At the DFT (r2SCAN) level, Ca5Mg2Al in Pbam shows a real part of the dielectric function at 633 nm of -8.4 and an imaginary dielectric function ε2(633 nm) of 8.0. At the DFT (r2SCAN) level, LaCu5In7 in Imm2 shows a real part of the dielectric function at 633 nm of -18 and an imaginary dielectric function ε2(633 nm) of 30. According to DFT (r2SCAN), Na3AgGe in Cmcm has a real part of the dielectric function at 633 nm of -3.1 and an imaginary dielectric function ε2(633 nm) of 21. According to DFT (r2SCAN), Ni3Cu2Ge2 in R-3m has a real part of the dielectric function at 633 nm of -0.15 and an imaginary dielectric function ε2(633 nm) of 14. According to DFT (r2SCAN), Sc5As4Te in Immm has a real part of the dielectric function at 633 nm of 10 and an imaginary dielectric function ε2(633 nm) of 10. At the DFT (r2SCAN) level, Cu2MnInS4 in I-42m shows a real part of the dielectric function at 633 nm of 5.0 and an imaginary dielectric function ε2(633 nm) of 0.70. According to DFT (r2SCAN), NiPdCuAl in I-4m2 has a real part of the dielectric function at 633 nm of -7.8 and an imaginary dielectric function ε2(633 nm) of 16. According to DFT (r2SCAN), Sr6Sn2Ge in P-62m has a real part of the dielectric function at 633 nm of 3.0 and an imaginary dielectric function ε2(633 nm) of 21. At the DFT (r2SCAN) level, La2Pd4Zn5 in Fmmm shows a real part of the dielectric function at 633 nm of -6.0 and an imaginary dielectric function ε2(633 nm) of 13. According to DFT (r2SCAN), Hf4Bi2SbAs in P-3m1 has a real part of the dielectric function at 633 nm of 2.6 and an imaginary dielectric function ε2(633 nm) of 16. At the DFT (r2SCAN) level, Co2WAl in P4/mmm shows a real part of the dielectric function at 633 nm of 3.8 and an imaginary dielectric function ε2(633 nm) of 24. At the DFT (r2SCAN) level, Sc3Pt2Ga3 in P-62m shows a real part of the dielectric function at 633 nm of -9.4 and an imaginary dielectric function ε2(633 nm) of 19.